compound & symmetry & functional & result \\
\hline
LaNb4O6 & P4/mmm & r²SCAN & field gradient Vzz (La) 0.58 ×10²¹ V/m²; field gradient's asymmetry (La) 0.00; quadrupole coupling size (La) 2.88 MHz; highest NQR line (La) 0.618 MHz \\
Ti4Ir5Al & P4/mmm & r²SCAN & field gradient Vzz (Al) -0.88 ×10²¹ V/m²; field gradient's asymmetry (Al) 0.00; quadrupole coupling size (Al) 3.11 MHz; highest NQR line (Al) 0.934 MHz \\